DFT results

| crystal | symmetry | system | method | result |
|---|---|---|---|---|
| BaBiO2I | No. 63 | (010)-oriented surface, half a layer of I termination above Ba and Bi | DFT-r2SCAN | filled surface states above valence top 0.10 eV; tensile surface stress averaged over directions 0.1 N/m |
| Lu2TiO5 | Pnma | (001) surface, ending in O over Lu | DFT-r2SCAN | filled surface states above valence top 0.91 eV; tensile surface stress averaged over directions 2.2 N/m |
| LaInWO6 | No. 163 | (10-12)-oriented surface, O termination above 2 O | DFT-r2SCAN | filled surface states above valence top 0.38 eV; tensile surface stress averaged over directions 1.1 N/m |
| NaNpO2(CO3) | No. 31 | (110)-oriented surface, O termination above half a layer of Np2O4, C, O and O | DFT-r2SCAN | filled surface states above valence top 0.12 eV; tensile surface stress averaged over directions 0.6 N/m |
| SrMn(SeO3)2 | No. 14 | (011)-oriented surface, O termination above Mn | r2SCAN+U | filled surface states above valence top 0.20 eV; tensile surface stress averaged over directions 0.1 N/m |
| LaAg2InF8 | No. 10 | (10-1)-oriented surface, 2 F termination above 2 F and LaAg2In | DFT-r2SCAN | filled surface states above valence top 0.57 eV; tensile surface stress averaged over directions 1.0 N/m |
| ZnGa2GeN4 | No. 121 | (101)-oriented surface, half a layer of Zn termination above N | DFT-r2SCAN | filled surface states above valence top 0.99 eV; empty surface states below conduction bottom 0.28 eV; tensile surface stress averaged over directions -0.7 N/m |
| Rb3AsO4 | No. 62 | (100)-oriented surface, O termination above 2 Rb | DFT-r2SCAN | filled surface states above valence top 0.54 eV; tensile surface stress averaged over directions 0.3 N/m |
| laurionite-type Ba(OH)I | - | (001)-oriented surface, I termination above H | r2SCAN+rVV10 | filled surface states above valence top 0.45 eV; empty surface states below conduction bottom 0.19 eV; tensile surface stress averaged over directions 0.2 N/m |
| BaPtO3 | No. 186 | (21-30)-oriented surface, O termination above O, Ba and O | DFT-r2SCAN | filled surface states above valence top 0.80 eV; tensile surface stress averaged over directions 0.1 N/m |